DFT results

PET-OMat-S (machine-learned potential) gives Li2PdC2 (P-3m1) a volume of the unit cell (Z = 1) of 66.00 Å³ and a volume per atom of 13.20 Å³.

DFT-r2SCAN predicts that Mn3Ga2Al (Cmmm) has a volume of the unit cell (12 atoms) of 168.6 Å³.

PW91 predicts that hexagonal Ti2P4Se (No. 187) has a cell volume V of 162.6 Å³ and a number of atoms in the cell of 7.

PET-OMAD-S (machine-learned potential) predicts that InAlPAs (P2221) has a unit cell volume of 192.2 Å³ and a number of formula units Z of 2.

r²SCAN+SOC gives monoclinic Ag2Y2TeSSe2 (No. 8) a cell volume of 402.7 Å³ and a number of formula units Z of 2.

DFT (LDA) gives cubic Na2O (No. 227) a volume of the conventional unit cell (Z = 8) of 937.8 Å³ and a volume per atom of 39.07 Å³.

r²SCAN+D3 predicts that alpha-Bi2O3 has a unit cell volume of 326.6 Å³, a number of formula units Z of 4 and a volume per atom of 16.33 Å³.

DFT-r2SCAN predicts that orthorhombic Sn2NiEu (No. 63) has a volume of the conventional unit cell of 362.7 Å³ and a number of formula units Z of 4.

BEEF-vdW predicts that tetragonal Ta3S2 (No. 139) has a conventional cell volume of 182.3 Å³ and a number of atoms in the cell of 10.

PET-OMAD-S (machine-learned potential) predicts that orthorhombic GaZr2Y (No. 63) has a unit-cell volume of 364.5 Å³ and a number of atoms in the cell of 16.

WC predicts that cubic K2SBr6 (No. 225) has a unit cell volume (Z = 4) of 1059 Å³.

PBE+D3(BJ) predicts that CdZnSSe (P3m1) has a unit cell volume of 95.08 Å³ and a number of atoms in the cell of 4.